DFT results

Calculations on Ca3YMn4O12 (Pm) with r2SCAN+U yield a Ca 3d partial density of states at the Fermi level per eV per Ca atom of 0.006, an Y 4d partial density of states at the Fermi level per eV per Y atom of 0.010, a Mn 3d partial density of states at the Fermi level per eV per Mn atom of 0.31 and an O 2p partial density of states at the Fermi level per eV per O atom of 0.069.
With r²SCAN, we obtain for CaZn(SO4)2 (P-3) a S–O nearest-neighbor distance of 1.47 Å, a Zn–O nearest-neighbor distance of 2.06 Å and a Ca–O nearest-neighbor distance of 2.57 Å.
Calculations on MoPt2 (I4/mmm) with GAM (remark: without LO-TO splitting) yield a maximum zone-center phonon frequency (no LO-TO splitting) of 183 1/cm.
Calculations on MoO2Br2 (molybdenum dioxydibromide) (Cc) with r2SCAN+rVV10 yield a K0 of 29 GPa.
With r²SCAN, we obtain for L12 LaPb3 a maximum phonon energy of 14 meV.
Calculations on ordered Hf0.25Zr0.75Rh (P4/mmm) with r²SCAN yield a modulus of elasticity in shear of 19.9 GPa, a Young's modulus of 57.5 GPa, a Poisson ratio (ν) of 0.45, a crystallographic density Dx of 10.2 g/cm³, a bulk modulus of elasticity of 178 GPa and a universal elastic anisotropy (AU) of 9.7.
With r2SCAN with spin–orbit coupling, we obtain for p-type conduction in jadeite (NaAlSi2O6) (remark: The holes are so heavy that they may hop rather than move in bands, which the calculation assumes) a Seebeck coefficient S at T = 300 K and doping concentration 1e+18 cm⁻³ of 727 μV K⁻¹, a Seebeck coefficient S at T = 300 K and doping concentration 1e+19 cm⁻³ of 529 μV K⁻¹, a Seebeck coefficient S at T = 300 K and doping concentration 1e+20 cm⁻³ of 336 μV K⁻¹ and a Seebeck coefficient S at T = 300 K and doping concentration 1e+21 cm⁻³ of 172 μV K⁻¹.
With r²SCAN, we obtain for cubic GaMo4Se8 a relative change in magnetic moment per unit volumetric strain, (dM/M)/(dV/V) of 0.59 and a bulk modulus of elasticity of 83.4 GPa.
With GAM, we obtain for ordered Sn0.8Ge0.2Te (R-3m) a softest optical mode frequency at q = 0 (negative if unstable) of -97.11 1/cm.
Calculations on Ga3AsS3 (Cm) with r2SCAN shifted to the HSE06 gap yield a computed offset of the absorption onset above the band gap of 0.74 eV, a direct absorption onset at α = 10 μm⁻¹ of 3.50 eV, a coefficient of direct absorption for 589 nm light of 0.81 per μm and a maximum theoretical PV efficiency for a 0.5-micrometer-thick absorber (direct absorption only) of 14.3 %.
With r2SCAN+rVV10, we obtain for Ba2Ag3AuSb4 (P-4m2) a crystallographic density Dx of 7.98 g/cm³.
With r2SCAN+rVV10, we obtain for TlScSe2 (R-3m) an electron effective mass for density of states calculations of 3.5 m0, an effective conduction band density of states (300 K) of 1.6e+20 per cm³, a CB1–CB2 separation of 0.04 eV, an effective hole mass of 0.26 m0, a hole DOS mass mdh of 0.32 m0 and a NV (300 K) of 4.6e+18 per cm³.
Calculations on Cs2YPuSe4 (P2/m) with r2SCAN+rVV10 yield an effective electron mass in the b direction of 3.6 m0 and an electron effective mass at 2° from [101] of 49 m0.
With r2SCAN+rVV10, we obtain for LiUBr6 (C2/c) an abs(m_spin) on U (SOC) of 1.10 μB.
With sX-LDA, we obtain for an Ag2HgSI2(100) slab (Cmc21) (20.3 Å thick film) a computed band-gap energy of 2.27 eV.
With r²SCAN, we obtain for Ca16Al23SbO52 (I-4) a magnetization M of 0.00 μB/atom.
Calculations on Ru7B3 (P63mc) with r²SCAN yield a Drude plasma frequency in the a direction of 2.6 eV and a Drude plasma energy ħω_p in the c direction of 3.0 eV.
Calculations on Y3TiAl8 (R3m) with r²SCAN yield a (ρλ)_max (worst transport axis) of 44.8 ×10⁻¹⁶ Ω m².
Calculations on Ni3Pt (Cmcm) with r2SCAN with spin–orbit coupling yield a net spin magnetization of 0.66 T. Experiment gives Ni0.75Pt0.25 (alloy) a saturation moment per atom of 0.44 μB.
With r2SCAN+rVV10, we obtain for C14H10N2O4PtS4 (P-1) a modulus of elasticity in shear of 10.3 GPa, a Young's modulus of 27.0 GPa, a Poisson ratio (ν) of 0.31, a crystallographic density Dx of 2.51 g/cm³, a bulk modulus of elasticity of 16.2 GPa and a universal elastic anisotropy (AU) of 16.
Calculations on Cs2TlCaBr6 (Fm-3m) with r2SCAN+rVV10 yield a V/N of 37.5 Å^3/atom.
With r²SCAN, we obtain for CsIn(CO3)2 (R-3) a r2SCAN band gap without spin-orbit coupling of 4.07 eV.
Calculations on Na3CeY2S6 (C2/m) with r2SCAN shifted to the HSE06 gap yield a refractive index n for 589 nm light polarised normal to (001) of 2.03, an index of refraction along a at a wavelength of 589 nm of 2.14 and a refractive index along the b axis at 589 nm of 2.14.
With r2SCAN+rVV10, we obtain for Ba2GeS4 (Pnma) an average on-site IFC (Ba) of 58 N/m, an average on-site IFC (Ge) of 285 N/m and an average on-site IFC (S) of 113 N/m.
Calculations on La2IrAgZn (P21/m) with r²SCAN yield an Im ε_inter at ħω = 0.5 eV of 89, an Im ε_inter at ħω = 0.75 eV of 61, an Im ε_inter at ħω = 1 eV of 42, an Im ε_inter at ħω = 1.25 eV of 27, an Im ε_inter at ħω = 1.5 eV of 20 and an Im ε_inter at ħω = 2 eV of 15.
Calculations on Fe4Rh (I4/m) with MS2 yield a computed band-gap energy of 0.00 eV.
Calculations on Sr2Pt3AgAs4 (P-4m2) with r²SCAN yield a lightness (L*) of 72, an a* (CIELAB colour) of 8, a b* (CIELAB color) of 13 and a chroma (C*ab) of 15.
With r2SCAN+rVV10, we obtain for C2H8CaO6P2 (C2/c) an electric field gradient Vzz at P of 4.43 ×10²¹ V/m² and an electric field gradient asymmetry η at the phosphorus nucleus of 0.40.
Calculations on FeIr4Zn2Ge (P4/mmm) with r²SCAN yield a per-atom electron population of the occupied Fe(3d) states of 6.4, a barycentre of the filled part of the Fe 3d band referenced to the Fermi energy of -4.06 eV, a per-atom electron population of the occupied Ir(5d) states of 8.3, a barycentre of the filled part of the Ir 5d band referenced to the Fermi energy of -3.23 eV, a per-atom electron population of the occupied Zn(3d) states of 10 and a barycentre of the filled part of the Zn 3d band referenced to the Fermi energy of -7.53 eV.
With HSE06, we obtain for an AgGaTeS(011) slab (I212121) (outermost layer Ag, subsurface Te, from the bulk band edges) a CBM depth below vacuum of 4.03 eV.
Calculations on PbCu2O2 (C2/c) with r2SCAN shifted to the HSE06 gap yield a computed offset of the absorption onset above the band gap of 0.81 eV, a direct absorption onset at α = 10 μm⁻¹ of 2.79 eV, a coefficient of direct absorption for 589 nm light of 0.35 per μm and a maximum theoretical PV efficiency for a 0.5-micrometer-thick absorber (direct absorption only) of 11.9 %.
With r2SCAN with HSE06 band edges, we obtain for a Si-on-Se antisite defect (Si_Se) in olivine-type Mg2SiSe4 (8d site (0.17, 0.52, 0.25)) (remark: further charges may be stable) a zero-phonon line for electron capture in charge state +1 of 1.64 eV, a lattice reorganization energy λ (e⁻ capture, initial q = +1) of 0.57 eV, an average phonon energy for electron capture in charge state +1 of 32 meV, a lower limit on the Huang–Rhys factor for electron capture by a center of charge +1 of 18.0, a configuration-coordinate crossing-point barrier for electron capture by the +1 charge state of 0.50 eV and a peak emission energy Eem for electron capture at charge +1 (if radiative) of 1.07 eV.